Computed values

Crystal  Symmetry  Functional  Site moments (Sc) [μB]
ScMgGe  Pnma  r²SCAN  0.21